Calculated properties

compound	symmetry	case	functional	remark	result
titanium pyroarsenate	C2/c	oxygen interstitial	r2SCAN with HSE06 band edges	-	number of unpaired electrons (q = +2) 0.00; number of unpaired electrons (q = +1) 1; number of unpaired electrons (q = 0) 0.00; number of unpaired electrons (q = -2) 0.00
Al2Ag2Te3S	C2	missing sulfur atom	r2SCAN+rVV10 with HSE06 band edges	-	number of unpaired electrons (q = +2) 0.00; number of unpaired electrons (q = 0) 0.00; number of unpaired electrons (q = -1) 1; number of unpaired electrons (q = -2) 0.00
CdCuAgSiSe4	I-4	phosphorus at the silicon position	r2SCAN with HSE06 band edges	-	number of unpaired electrons (q = +1) 0.00; number of unpaired electrons (q = 0) 1
A-type yttria	P-3m1	yttrium interstitial	r2SCAN with HSE06 band edges	-	number of unpaired electrons (q = +3) 0.00; number of unpaired electrons (q = +2) 1; number of unpaired electrons (q = +1) 2; number of unpaired electrons (q = 0) 1; number of unpaired electrons (q = -1) 0.00
Ga2CuAsSe2	I-4m2	missing gallium atom	r2SCAN with HSE06 band edges	further charges may be stable	number of unpaired electrons (q = -2) 1; number of unpaired electrons (q = -3) 0.00
La2O2Te	I4/mmm	F on Te's site	r2SCAN with HSE06 band edges	-	number of unpaired electrons (q = +1) 0.00; number of unpaired electrons (q = 0) 1
Al17O21N3	P1	missing aluminum atom, Wyckoff site 1a, x = 0.0, y = 1.0, z = 0.51	r2SCAN with HSE06 band edges	further charges may be stable	number of unpaired electrons (q = -2) 1; number of unpaired electrons (q = -3) 0.00
arsenopyrite iron sulfarsenide	-	chlorine at the sulfur position	r2SCAN with HSE06 band edges	-	number of unpaired electrons (q = +1) 0.00; number of unpaired electrons (q = 0) 1
Sc2W3O12	Pbcn	interstitial W	r2SCAN with HSE06 band edges	further charges may be stable	number of unpaired electrons (q = +6) 0.00; number of unpaired electrons (q = +5) 1; number of unpaired electrons (q = +3) 1; number of unpaired electrons (q = +2) 0.00; number of unpaired electrons (q = +1) 1; number of unpaired electrons (q = 0) 0.00
Li4UO5	I4/m	interstitial Li	r2SCAN with HSE06 band edges	-	number of unpaired electrons (q = +1) 0.00; number of unpaired electrons (q = 0) 1
Sr3BO3P	P63/mmc	beryllium at the boron position	r2SCAN with HSE06 band edges	further charges may be stable	number of unpaired electrons (q = 0) 1; number of unpaired electrons (q = -1) 0.00
AgZnPO4	P21	Li on Zn's site, site 2a at 0.48 0.69 0.17	r2SCAN with HSE06 band edges	further charges may be stable	number of unpaired electrons (q = 0) 1; number of unpaired electrons (q = -1) 0.00
HgP2	Pna21	missing mercury atom	r2SCAN with HSE06 band edges	further charges may be stable	number of unpaired electrons (q = 0) 0.00; number of unpaired electrons (q = -1) 1; number of unpaired electrons (q = -2) 0.00
Mo2WTe2Se4	P3m1	missing selenium atom, Wyckoff site 1a, x = 0, y = 0, z = 0.39	r2SCAN+rVV10 with HSE06 band edges	-	number of unpaired electrons (q = 0) 0.00; number of unpaired electrons (q = -1) 1
Ca4Al6O13	I-43m	La on Ca's site	r2SCAN with HSE06 band edges	further charges may be stable	number of unpaired electrons (q = +1) 0.00; number of unpaired electrons (q = 0) 1
Hf2CN4	P-3m1	nitrogen interstitial	r2SCAN with HSE06 band edges	further charges may be stable	number of unpaired electrons (q = +3) 0.00; number of unpaired electrons (q = +2) 1; number of unpaired electrons (q = +1) 0.00; number of unpaired electrons (q = -1) 0.00; number of unpaired electrons (q = -2) 1; number of unpaired electrons (q = -3) 0.00
Ba2SeS	R-3m	N on S's site	r2SCAN+rVV10 with HSE06 band edges	-	number of unpaired electrons (q = +2) 1; number of unpaired electrons (q = +1) 0.00; number of unpaired electrons (q = 0) 1; number of unpaired electrons (q = -1) 0.00
C2H9BKN	P21/c	N vacancy	r2SCAN+rVV10 with HSE06 band edges	-	number of unpaired electrons (q = +1) 0.00; number of unpaired electrons (q = 0) 1; number of unpaired electrons (q = -1) 0.00
InBa2O3F	P4/nmm	sulfur at the fluorine position	r2SCAN with HSE06 band edges	further charges may be stable	number of unpaired electrons (q = 0) 1; number of unpaired electrons (q = -1) 0.00
Hf2ON2	P1	C on N's site, site 1a at 0.98 0.2 0.92	r2SCAN with HSE06 band edges	-	number of unpaired electrons (q = +1) 2; number of unpaired electrons (q = 0) 1; number of unpaired electrons (q = -1) 0.00
kesterite-type ZnAg2GeSe4	-	manganese at the zinc position	r2SCAN with HSE06 band edges	further charges may be stable	number of unpaired electrons (q = 0) 5
CdSiAsP	Cc	As vacancy	r2SCAN with HSE06 band edges	-	number of unpaired electrons (q = +3) 0.00; number of unpaired electrons (q = +2) 1; number of unpaired electrons (q = +1) 0.00; number of unpaired electrons (q = 0) 1; number of unpaired electrons (q = -1) 0.00; number of unpaired electrons (q = -2) 1
barium magnesium carbonate	R-3	potassium at the barium position	r2SCAN with HSE06 band edges	further charges may be stable	number of unpaired electrons (q = 0) 1; number of unpaired electrons (q = -1) 0.00
AlSiSe3	P-31m	missing aluminum atom	r2SCAN+rVV10 with HSE06 band edges	further charges may be stable	number of unpaired electrons (q = 0) 3; number of unpaired electrons (q = -2) 1; number of unpaired electrons (q = -3) 0.00